Formula, Symmetry, Functional, Result
Ga6Cr2Hf3, No. 59, PBE, cell volume 359.0 Å³; number of atoms in the cell 22; volume per atom 16.32 Å³
Ir2Co3PtFe2, No. 47, MACE-MPA-0 (machine-learned potential), cell volume (8 atoms) 103.3 Å³; volume per atom 12.92 Å³
Th3B2N3, No. 65, r2SCAN, cell volume (Z = 2) 231.8 Å³
Sn2Pb3S5, No. 12, PET-OMat-S (machine-learned potential), cell volume (Z = 2) 524.7 Å³
fersmite (calcium metaniobate), -, LDA, cell volume (Z = 4) 430.6 Å³
Co2NiAl2, R3m, PBEsol, "cell volume (hexagonal axes, Z = 3) 170.5 Å³"
ReO3-type aluminium trifluoride, -, PBEsol, cell volume (Z = 1) 47.02 Å³; volume per atom 11.75 Å³
ordered Zr0.5Ti0.5O2, No. 65, LDA, cell volume (12 atoms) 135.3 Å³